rev-vdW-DF2 predicts that Al₄CuPt₂ (C2/m) (on the lattice of Ni2CuAl4) has a calculated bandgap energy of 0.00 eV. DFT-HSE06 predicts that Ag₂Co₂O₆Te (C2/m) has a calculated bandgap energy of 2.10 eV. MS1 gives ZrSi6C3Ge4 (Cm) a calculated bandgap energy of 0.00 eV. r2SCAN+D4 predicts that copper monotelluride (CuTe) (P3m1) has a calculated bandgap energy of 0.00 eV. r2SCAN+rVV10 predicts that HgLaO₈Tc₂ (P-3m1) has a calculated bandgap energy of 0.00 eV. DFT-r2SCAN predicts that Ce₂N₆NdY₃ (C2/m) (remark: 4f levels left out) has a calculated bandgap energy of 0.00 eV. HSE06+D3(BJ) predicts that NbTeI3 (P2/c) has a calculated bandgap energy of 1.24 eV. r2SCAN+U gives barium iron niobate (Ba₂FeNbO₆) (P6₃/mmc) a calculated bandgap energy of 1.84 eV.